| Formula | Space group | Method | Result |
|---|---|---|---|
| FeZn₁₅Sn₁₆Sb₁₆As₁₆ | P1 | r²SCAN+rVV10 | volume of the unit cell (Z = 1) 1782 Å³ |
| TiTe₅ | Cmcm | r²SCAN+D4 | volume of the unit cell (Z = 4) 776.2 Å³; volume per atom 32.34 Å³ |
| Sr₃Ag₂ | R3̄ | r²SCAN+rVV10 | volume of the unit cell (hexagonal axes) 1572 Å³; number of atoms in the cell 45 |
| CdHgTe₂ | I4̄2d | HSE06 hybrid DFT | volume of the unit cell (16 atoms) 565.8 Å³ |